First-principles data

| Crystal | Space group | Functional | Absorption of a small sphere in water (400 to 700 nm) [μm²/μm³] | Absorption of a small sphere in water (700 to 1350 nm) [μm²/μm³] |
|---|---|---|---|---|
| Na₃Ba(O₂)₄ | I4/mmm | r²SCAN | 0.26 | 31 |
| MgRuPtSn intermetallic | Pmmm | r²SCAN | 14 | 6.4 |